Cu₃YO₆ (P6/mmm); r²SCAN; conventional cell volume (Z = 2) 275.2 Å³; volume per atom 13.76 Å³
ScTi10As12 (P31m); r²SCAN; unit cell volume (Z = 1) 418.8 Å³
InCr₂TaB₄ (Pmmm); HSE06; volume of the conventional unit cell (Z = 1) 80.39 Å³
Cd8SSe7 (P3m1); r²SCAN; unit cell volume 454.6 Å³; number of formula units Z 1